Computed values

According to DFT (r2SCAN), GaAl5As6 (Pmm2) has a unit cell volume of 274.2 Å³ and a number of atoms in the cell of 12.